Calculated properties

## monoclinic Hf6N5 (hafnium nitride) (C2/m), isolated Sn impurity
r2SCAN results
solution energy of Sn: 5.16 eV
heat of solution of tin at its solubility limit: 5.71 eV
relaxation volume of the Sn solute: 5.2 Å³